[r2SCAN] ilmenite-type MgSnO3 in R-3, at 300 K: median free path (heat carriers) = 94 nm, median speed (heat carriers) = 3.7 km/s, median lifetime (heat carriers) = 20 ps
[r2SCAN] Y2GeO5 in Pnma, at 300 K: median free path (heat carriers) = 76 nm, median speed (heat carriers) = 3.6 km/s, median lifetime (heat carriers) = 20 ps
[r2SCAN] orthorhombic RhO(OH) in Pmn21, 300 K: median free path (heat carriers) = 150 nm, median speed (heat carriers) = 3.8 km/s, median lifetime (heat carriers) = 38 ps
[r2SCAN] trigonal Ca10(PO4)6Te in P-3, 300 K: median free path (heat carriers) = 3.7 nm, median speed (heat carriers) = 2.1 km/s, median lifetime (heat carriers) = 1.5 ps
[r2SCAN] triclinic ordered Ga0.5Al1.5O3 in P-1, 600 K: median free path (heat carriers) = 34 nm, median speed (heat carriers) = 4.7 km/s, median lifetime (heat carriers) = 6.3 ps
[r2SCAN] MgAl2O4 spinel in Fd-3m, 600 K: median free path (heat carriers) = 27 nm, median speed (heat carriers) = 5.6 km/s, median lifetime (heat carriers) = 4.5 ps
[r2SCAN+rVV10] orthorhombic K4Cu2SbAs in Amm2, 300 K: median free path (heat carriers) = 14 nm, median speed (heat carriers) = 2.1 km/s, median lifetime (heat carriers) = 6.1 ps
[r2SCAN+rVV10] half-Heusler GdPdBi, 600 K: median free path (heat carriers) = 15 nm, median speed (heat carriers) = 1.9 km/s, median lifetime (heat carriers) = 6.2 ps
[r2SCAN] monoclinic ordered Sr0.2Ca0.8S in C2/m, 300 K: median free path (heat carriers) = 33 nm, median speed (heat carriers) = 3.1 km/s, median lifetime (heat carriers) = 10 ps
[r2SCAN] CoScTe in F-43m, at 300 K: median free path (heat carriers) = 41 nm, median speed (heat carriers) = 2.9 km/s, median lifetime (heat carriers) = 13 ps
[r2SCAN] monoclinic SrTiGe2O7 in C2, 300 K: median free path (heat carriers) = 13 nm, median speed (heat carriers) = 2.9 km/s, median lifetime (heat carriers) = 3.7 ps
[r2SCAN] NiPtSi2 in P21/m, at 300 K: median free path (heat carriers) = 49 nm, median speed (heat carriers) = 2.6 km/s, median lifetime (heat carriers) = 16 ps
[r2SCAN+U] tetragonal MgNiO2 in I41/amd, 600 K: median free path (heat carriers) = 150 nm, median speed (heat carriers) = 4.7 km/s, median lifetime (heat carriers) = 32 ps
[r2SCAN+U] rhombohedral La2CuFeO6 in R-3, 300 K: median free path (heat carriers) = 2.3 nm, median speed (heat carriers) = 2.5 km/s, median lifetime (heat carriers) = 1.1 ps
[r2SCAN+rVV10] monoclinic Sr2SnSbAs in P21/m, 600 K: median free path (heat carriers) = 14 nm, median speed (heat carriers) = 1.6 km/s, median lifetime (heat carriers) = 7.9 ps
[r2SCAN+U] trigonal HfTaMoO6 in P-31c, 600 K: median free path (heat carriers) = 40 nm, median speed (heat carriers) = 2.9 km/s, median lifetime (heat carriers) = 7.9 ps
[r2SCAN] alpha-Li7VN4, 600 K: median free path (heat carriers) = 2.8 nm, median speed (heat carriers) = 4.9 km/s, median lifetime (heat carriers) = 0.55 ps
[r2SCAN+rVV10] CuAu-type In0.5Ga0.5As, 300 K: median free path (heat carriers) = 230 nm, median speed (heat carriers) = 2.3 km/s, median lifetime (heat carriers) = 100 ps
[r2SCAN] Ruddlesden-Popper SrLa2Al2O7 in I4/mmm, 300 K: median free path (heat carriers) = 21 nm, median speed (heat carriers) = 3.6 km/s, median lifetime (heat carriers) = 6.9 ps
[r2SCAN+U] Mn4Nb2O9 in P-3c1, at 600 K: median free path (heat carriers) = 11 nm, median speed (heat carriers) = 3.0 km/s, median lifetime (heat carriers) = 2.4 ps
[r2SCAN] orthorhombic Ho2HfS5 in Pnma, 600 K: median free path (heat carriers) = 21 nm, median speed (heat carriers) = 2.4 km/s, median lifetime (heat carriers) = 7.8 ps
[r2SCAN+rVV10] hexagonal La3CuSnSe7 in P63, 600 K: median free path (heat carriers) = 21 nm, median speed (heat carriers) = 2.0 km/s, median lifetime (heat carriers) = 8.8 ps
[r2SCAN] half-Heusler ZrNiGe in F-43m, 600 K: median free path (heat carriers) = 21 nm, median speed (heat carriers) = 3.1 km/s, median lifetime (heat carriers) = 6.2 ps
[r2SCAN] BaP2O6 in P212121, at 300 K: median free path (heat carriers) = 4.5 nm, median speed (heat carriers) = 2.0 km/s, median lifetime (heat carriers) = 3.0 ps